CaNi₅P₃ in #63; r2SCAN meta-GGA; reflectance at 450 nm 46 %; reflectance at 550 nm 55 %; reflectance at 633 nm 53 %; reflectance at 650 nm 53 %
Co₂NiRh in #119; r2SCAN meta-GGA; reflectance at 450 nm 66 %; reflectance at 550 nm 65 %; reflectance at 633 nm 65 %; reflectance at 650 nm 65 %
C₄ScTa₅ in #12; r2SCAN meta-GGA; reflectance at 450 nm 45 %; reflectance at 550 nm 51 %; reflectance at 633 nm 51 %; reflectance at 650 nm 52 %
Ba₃CdO₉Te₂ in #164; r2SCAN meta-GGA; reflectance at 450 nm 10 %; reflectance at 550 nm 9 %; reflectance at 633 nm 12 %; reflectance at 650 nm 16 %